DFT results

BiY6As3Se2 (space group C2/m) was studied in r²SCAN+rVV10, where its interband ε2 (0.5 eV) equals 4.8, its interband ε2 (0.75 eV) equals 1.6, its interband ε2 (1 eV) equals 2.1, its interband ε2 (1.25 eV) equals 2.2, its interband ε2 (1.5 eV) equals 3.0 and its interband ε2 (2 eV) equals 4.6.
Ga8Ir3Tm3 (space group Immm) was studied in r²SCAN, where its interband ε2 (3 eV) equals 18 and its interband ε2 (5 eV) equals 9.5.
Within r²SCAN, AgScY2 (space group Imm2) is found to have an interband ε2 (0.5 eV) of 76, an interband ε2 (0.75 eV) of 45, an interband ε2 (1 eV) of 28, an interband ε2 (1.25 eV) of 19, an interband ε2 (1.5 eV) of 17 and an interband ε2 (2 eV) of 13.
InNbTaC (space group P-3m1) was studied in r²SCAN, where its interband ε2 (0.5 eV) equals 22, its interband ε2 (0.75 eV) equals 25, its interband ε2 (1 eV) equals 34, its interband ε2 (1.25 eV) equals 25, its interband ε2 (1.5 eV) equals 15 and its interband ε2 (2 eV) equals 16.